Simulation summary

We ran DFT (r2SCAN) on the (001) face of tetragonal RaPdZn intermetallic (P4/nmm) and found that its E_surf is 0.15 J m⁻².

We ran r²SCAN+rVV10 on the (112) face of D022-Ga3Ti (I4/mmm) and found that its E_surf is 1.57 J m⁻².

We ran PW91 on the (11-20) face of trigonal HgCd2S2Te (P3m1) (4.3 Å thick layer) (remark: doubtful: it includes the strain energy of another functional's geometry) and found that its E_surf is 0.15 J m⁻².

We ran PET-MAD-S 1.6 (machine-learned potential) on the (010) face of orthorhombic hafnium titanium nitride (Hf2TiN3) (Immm) (4.5 Å thick layer) and found that its E_surf is 1.51 J m⁻².

When the (110) face of bcc thorium is calculated with DFT (r2SCAN), the E_surf is 1.02 J m⁻².

When the (0001) face of trigonal yttrium aluminum germanide (YAl2Ge2) (P-3m1) is calculated with DFT-PBE, the E_surf is 0.77 J m⁻².

We ran DFT-PBE on the (11-20) face of rhombohedral barium hafnium nitride (BaHfN2) (R3m) (7.3 Å thick layer) (remark: doubtful: it includes the strain energy of another functional's geometry) and found that its E_surf is 0.65 J m⁻².

When SiO2 (phase not stated) is measured, the mean surface energy is 0.287 J/m². We ran Vashishta (force field) on the (100) surface of α-cristobalite SiO2 (P43212) (10.2 Å film) and found that its E_surf is 0.30 J m⁻².